AlZnGdGe<sub>2</sub> (space group P3m1, trigonal) | r2SCAN meta-GGA | volume of the unit cell (Z = 1) 103.6 Å³ | volume per atom 20.72 Å³